Simulation summary

We ran DFT (r2SCAN) on LiPa4O10 (I4/m, No. 87) and found that its unit cell volume is 386.1 Å³ and its number of formula units Z is 2.

We ran rVV10 on YLuGa2Te6 (Cm, No. 8) and found that its unit cell volume (20 atoms) is 687.1 Å³.